Crystal & Space group & Functional & Result \\
\hline
Al$_{3}$GaPNAs$_{2}$ & No. 8 & GGA-PBEsol & conventional cell volume (16 atoms) 295.3 Å³; volume per atom 18.46 Å³ \\
CaC$_{6}$ & No. 194 & r²SCAN & conventional cell volume (14 atoms) 144.6 Å³ \\
FeZr$_{2}$B$_{2}$ & No. 127 & GGA-PBE & conventional cell volume 127.0 Å³; number of formula units Z 2 \\
Ni2Fe3Co2 & Imm2 & MEAM (force field) & conventional cell volume 159.9 Å³; number of atoms in the cell 14 \\
GaFeMn$_{2}$O$_{5}$ & No. 194 & PBE+U & conventional cell volume 219.1 Å³; number of atoms in the cell 18 \\
SnPtCuSc & No. 216 & DFT-LDA & conventional cell volume (Z = 4) 260.7 Å³; volume per atom 16.29 Å³ \\
Ta$_{3}$C$_{2}$N & No. 155 & GGA-PBEsol & conventional cell volume (hexagonal axes, Z = 3) 199.4 Å³; volume per atom 11.08 Å³ \\
NiTaSi & No. 187 & MACE-MPA-0 (machine-learned potential) & conventional cell volume (Z = 1) 40.51 Å³ \\
AlPt$_{3}$CuTi & No. 38 & GGA-PBEsol & conventional cell volume 173.1 Å³; number of formula units Z 2 \\
InYO$_{3}$ & No. 155 & r²SCAN & conventional cell volume (hexagonal axes) 411.3 Å³; number of formula units Z 6 \\
SnSc$_{3}$N & No. 221 & r²SCAN & conventional cell volume (Z = 1) 87.80 Å³ \\
TiZrPb$_{2}$O$_{6}$ & No. 123 & r²SCAN & conventional cell volume (10 atoms) 133.7 Å³ \\
SmCu₄P₂ & #136 & r²SCAN & conventional cell volume 201.0 Å³; number of atoms in the cell 14 \\
BaRuGe & P4/nmm & GGA-PBE & conventional cell volume 168.1 Å³; number of atoms in the cell 6 \\
ScInGa2O6 & R3 & GGA-PBE & conventional cell volume (hexagonal axes, 30 atoms) 338.3 Å³; volume per atom 11.28 Å³ \\
Cd$_{4}$S$_{2}$SeTe & No. 99 & optB86b-vdW & conventional cell volume (8 atoms) 190.7 Å³; volume per atom 23.83 Å³ \\
GeSi$_{2}$O$_{6}$ & No. 5 & GGA-PBE & conventional cell volume 245.9 Å³; number of atoms in the cell 18 \\
rock-salt ZrC & Fm-3m & r²SCAN & conventional cell volume 104.6 Å³; number of atoms in the cell 8; volume per atom 13.07 Å³ \\
GaHg$_{2}$AgSe$_{2}$S$_{2}$ & No. 42 & PET-OMat-S (machine-learned potential) & conventional cell volume (32 atoms) 842.0 Å³ \\
AgGaS2 & Amm2 & DFT-LDA & conventional cell volume 669.0 Å³; number of formula units Z 8 \\
ZrP$_{2}$O$_{6}$F$_{2}$ & No. 164 & SevenNet-0+D3(BJ) (machine-learned potential) & conventional cell volume (Z = 1) 150.3 Å³ \\
K$_{4}$CO$_{4}$ & No. 82 & r²SCAN & conventional cell volume 291.6 Å³; number of atoms in the cell 18 \\
NbNiSn & P63/mmc & r²SCAN & conventional cell volume (Z = 2) 97.74 Å³ \\
AuNb$_{2}$C & No. 160 & GGA-PBEsol & conventional cell volume (hexagonal axes) 175.3 Å³; number of atoms in the cell 12 \\